crystal	space group	method	m*_DOS,e [m0]	hole DOS mass [m0]	closest approach in energy of the next band to the lowest conduction band in the vicinity of the CBM [eV]	minimum directional electron effective mass [m0]	effective electron mass m_n* in the direction of largest mass [m0]	magnitude of the exchange splitting of the conduction band edge [eV]
CaZrSi₂O₇	#5	r²SCAN+rVV10	3.90	4.97	0.18	2.30	4.75	0.00
ordered ZnTe₀.₅Se₀.₅	#115	r²SCAN+rVV10	0.13	1.16	1.46	0.13	0.14	0.00